When orthorhombic Ca$_3$Lu(BO$_3$)$_3$ (Ama2, #40) is calculated with r2SCAN, the theoretical density is 4.11 g cm⁻³, the energy above the convex hull of competing phases is 33 meV/atom and the cohesive energy is 6.59 eV/atom.

When ZrCoSi (Pnma) is calculated with PBE, the theoretical density is 6.66 g cm⁻³, the energy above the convex hull of competing phases is -50 meV/atom, the cohesive energy is 6.13 eV/atom and the Fermi-level density of states is 0.74 per eV per atom.

When cubic LiCoGa$_2$ (Fm$\bar{3}$m, #225) is calculated with r2SCAN, the theoretical density is 6.96 g cm⁻³, the energy above the convex hull of competing phases is 53 meV/atom, the cohesive energy is 3.22 eV/atom and the Fermi-level density of states is 0.49 per eV per atom.

When orthorhombic ScNiIn$_2$ (Cmcm, #63) (NM calculation) is calculated with r2SCAN, the theoretical density is 7.30 g cm⁻³, the cohesive energy is 3.82 eV/atom and the Fermi-level density of states is 0.41 per eV per atom.

In the lab, BiSBr (Pnma) shows a density of 6.83 g/cm³ (298 K, X-ray). When demicheleite-(Br) (BiSBr) is calculated with r²SCAN+rVV10, the theoretical density is 6.49 g cm⁻³, the energy above the convex hull of competing phases is -41 meV/atom and the cohesive energy is 3.02 eV/atom.

We ran r2SCAN on tetragonal MgMn$_2$Ir$_4$Zn (P4/mmm, #123) and found that its theoretical density is 14.52 g cm⁻³, its cohesive energy is 5.13 eV/atom and its Fermi-level density of states is 0.48 per eV per atom.

We ran r2SCAN on trigonal ScTiBe$_2$Si$_2$ (P$\bar{3}$m1, #164) and found that its theoretical density is 3.36 g cm⁻³, its cohesive energy is 4.85 eV/atom and its Fermi-level density of states is 0.38 per eV per atom.

We ran r2SCAN on SrCaSi2N4 (P21) and found that its theoretical density is 3.74 g cm⁻³, its energy above the convex hull of competing phases is 18 meV/atom and its cohesive energy is 5.44 eV/atom.

In the lab, BaP2O6 (amorphous) shows a density of 3.66 g/cm³ (melt-quenched glass). We ran PBE on trigonal BaP$_2$O$_6$ (P$\bar{3}$1m, #162) and found that its theoretical density is 4.51 g cm⁻³, its energy above the convex hull of competing phases is 251 meV/atom and its cohesive energy is 5.32 eV/atom.

When orthorhombic Fe$_2$NiIrPt (Imm2, #44) is calculated with r2SCAN, the theoretical density is 14.13 g cm⁻³, the cohesive energy is 5.53 eV/atom and the Fermi-level density of states is 0.425 per eV per atom.

We ran r2SCAN on Ti4VN5 (I4/mmm) and found that its theoretical density is 5.52 g cm⁻³, its energy above the convex hull of competing phases is 15 meV/atom, its cohesive energy is 6.55 eV/atom and its Fermi-level density of states is 0.42 per eV per atom.

We ran r2SCAN on hexagonal Sc$_3$Ru$_2$Si$_3$ (P6$_3$/mcm, #193) and found that its theoretical density is 5.45 g cm⁻³, its energy above the convex hull of competing phases is 248 meV/atom, its cohesive energy is 5.53 eV/atom and its Fermi-level density of states is 0.53 per eV per atom.

When TaSe2 (P63/mmc) is measured, the density is 8.669 g/cm³ (2H). We ran optB86b-vdW on 2Ha-TaSe$_2$ and found that its theoretical density is 8.60 g cm⁻³ and its Fermi-level density of states is 0.86 per eV per atom.

We ran PBE on cubic Rb$_2$KCrF$_6$ (Fm$\bar{3}$m, #225) and found that its theoretical density is 3.46 g cm⁻³, its energy above the convex hull of competing phases is -12 meV/atom and its cohesive energy is 4.17 eV/atom.

When cubic LuPd$_2$Al (Fm$\bar{3}$m, #225) is calculated with r2SCAN, the theoretical density is 10.06 g cm⁻³, the cohesive energy is 4.95 eV/atom and the Fermi-level density of states is 0.44 per eV per atom.

When hexagonal Sc$_2$W$_3$N$_6$ (P6$_3$/mcm, #193) is calculated with r2SCAN, the theoretical density is 10.15 g cm⁻³ and the cohesive energy is 6.83 eV/atom.